Simulation summary

| Formula | Symmetry | Case | Functional | Remark | Result | lab value |
|---|---|---|---|---|---|---|
| ordered Mg0.5Cd0.5S | R3m | - | r2SCAN | - | root-mean-square displacement of Mg along one axis at 298 K 0.118 angstrom; root-mean-square displacement of Cd along one axis at 298 K 0.130 angstrom; root-mean-square displacement of S along one axis at 298 K 0.114 angstrom | - |
| Al (110)/rhombohedral LaAlO3 (10-14) | - | - | r²SCAN+rVV10 with HSE06 band edges | this method failed a lab check: a barrier's change between two metals on one substrate | electron Schottky barrier 1.37 eV; hole Schottky barrier 3.87 eV | - |
| Mg4Rb2KCsP4 | I4mm | - | r²SCAN+D3(BJ)-ATM | - | lowest zone-center optical phonon frequency (negative if imaginary) 65.96 cm⁻¹; direction-averaged optical dielectric constant 5.544; polarization-averaged long-wavelength refractive index 2.354; birefringence Δn (ne − no) -0.190 | - |
| Bi2Mg4RbAs | P4/mmm | - | HSE06 | - | computed smallest direct gap 1.12 eV; computed band gap including spin-orbit coupling 0.61 eV; computed Eg^dir (with SOC) 0.61 eV | - |
| TaLi3O4 | Pmn2_1 | - | r2SCAN | - | single-crystal elastic constant C44 39.2 GPa; single-crystal elastic constant C55 45.7 GPa; single-crystal elastic constant C66 33.6 GPa | - |
| rhombohedral perovskite NiPrO3 | - | - | r²SCAN+U | - | G-modulus 86.1 GPa; modulus of elasticity in tension 223 GPa; Poisson ratio (ν) 0.29; crystal density 7.34 g/cm^3; modulus of hydrostatic compression 180 GPa; AU 0.10 | - |
| V3CoNi12 | P4/mmm | - | r2SCAN | - | unscreened plasma frequency 2.32 eV; Fermi velocity vF (rms) 1.85 ×10⁵ m/s; product of electrical resistivity ρ and carrier mean free path λ 20.9 ×10⁻¹⁶ Ω m²; smallest principal plasma frequency 2.01 eV; highest plasma frequency ωp in any direction 2.46 eV; best-axis ρλ 18.4 ×10⁻¹⁶ Ω m² | - |
| Ca5PuN4 | C2/m | - | r2SCAN | - | separation of the two highest valence bands in the VBM spin channel 0.03 eV | - |
| VNb4CN4 | P-6m2 | - | r2SCAN | - | average volume per atom 11 Å3/atom | - |
| LiCs2AsBr6 | Fm-3m | - | r²SCAN+rVV10 | - | cesium electric field gradient (Vzz) 0.00 ×10²¹ V/m²; lithium electric field gradient (Vzz) 0.00 ×10²¹ V/m²; arsenic electric field gradient (Vzz) 0.00 ×10²¹ V/m²; bromine electric field gradient (Vzz) 32.7 ×10²¹ V/m²; η of the EFG at Br 0.00; Br quadrupolar coupling constant CQ (absolute value) 244 MHz | - |
| Ta2AgTe4 | Pm | - | r²SCAN+rVV10 | - | average volume per atom 26 Å3/atom | - |
| Sr8Cu2Au | C2/m | - | r2SCAN | - | average volume per atom 44 Å3/atom | - |
| monoclinic As2Te3 | - | - | r²SCAN+D3(BJ) | - | computed band gap Eg 0.5 eV | band gap 1.0 eV (monoclinic, 0 K) |
| HgCs2Se2 | Pbam | - | LAK | - | formation energy from the elements -1.0 eV atom⁻¹ | - |
| Bi2Rb4O5 | Cm | - | r²SCAN shifted to the HSE06 gap | - | photon energy hν at the 1 per micron onset of direct absorption 4.12 eV; computed absorption onset relative to the band gap 0.11 eV; photon energy hν at the 10 per micron onset of direct absorption 4.26 eV; direct optical absorption coefficient α at λ = 589 nm 0.00 per μm; ideal PCE at 0.5 μm absorber thickness (direct transitions only) 0.0 % | - |
| Sn2Mg2Sr | P2_1/m | - | r2SCAN | - | strontium electric field gradient (Vzz) 2.61 ×10²¹ V/m²; η of the EFG at Sr 0.06; Sr quadrupolar coupling constant CQ (absolute value) 19.3 MHz; highest nuclear quadrupole resonance frequency of strontium 3.21 MHz | - |
| Cd2Mg2S3Se | Pmm2 | - | WC | - | lowest zone-center optical phonon frequency (negative if imaginary) 45.03 cm⁻¹ | - |
| GaTlI4 | P2_1/c | - | r²SCAN+rVV10 | - | gravimetric heat capacity at constant volume (298 K) 0.187 kJ/(kg K) | - |
| amorphous Ge27As23Se31S19 | - | - | r²SCAN+rVV10 | a learned potential made the glass; this method failed its lab check; its conductivities tend to be low | kAF (T = 600 K) 0.169 W/m·K | - |
| SnCu3O4 | Cm | - | r2SCAN | - | single-crystal elastic constant C44 33.9 GPa; single-crystal elastic constant C55 38.4 GPa; single-crystal elastic constant C66 16.7 GPa; single-crystal elastic constant C15 -22.3 GPa; single-crystal elastic constant C25 -23.7 GPa; single-crystal elastic constant C35 -38.8 GPa | - |
| Sn3CuZr5 | P6_3/mcm | (10-10) surface plane, terminated by Sn over Zr | r2SCAN | - | vertical relaxation of surface tin (negative towards the centre of the slab) 0.03 angstrom | - |
| MnTeSe4 | C2/m | - | r²SCAN+rVV10 | without LO-TO splitting | maximum zone-center phonon frequency (no LO-TO splitting) 262 cm⁻¹ | - |
| β-HfMo2O8 | C2/c | electrons | HSE06 + SOC | - | largest ratio of power factor to scattering time at 300 K 6.3 ×10¹⁰ W/(m K² s); largest ratio of power factor to scattering time at 600 K 15 ×10¹⁰ W/(m K² s); largest ratio of power factor to scattering time at 900 K 19 ×10¹⁰ W/(m K² s) | - |
| Nb5Hf | Cmmm | - | r2SCAN | - | imaginary part of the interband dielectric function at 0.5 eV 136; imaginary part of the interband dielectric function at 0.75 eV 69; imaginary part of the interband dielectric function at 1 eV 39; imaginary part of the interband dielectric function at 1.25 eV 23; imaginary part of the interband dielectric function at 1.5 eV 18; imaginary part of the interband dielectric function at 2 eV 13 | - |